[r2SCAN] PtSrAs [I41md, no. 109]: resistivity times mean free path, ρλ (along c) = 29.34 10⁻¹⁶ Ω m², energy relative to the P63/mmc structure = -9.40 meV/atom
[PBEsol] Sc2SeTe [R-3m] (remark: doubtful): resistivity times mean free path, ρλ (along c) = 53.28 10⁻¹⁶ Ω m²
[PBEsol] Zn3Cu2Mg [P6/mmm, no. 191]: resistivity times mean free path, ρλ (along c) = 8.656 10⁻¹⁶ Ω m²